We ran HSE on ordered Al$_{0.25}$Ga$_{0.75}$P$_{0.5}$Sb$_{0.5}$ (Pm) and found that its unit cell volume (8 atoms) is 195.3 Å³ and its volume per atom is 24.41 Å³.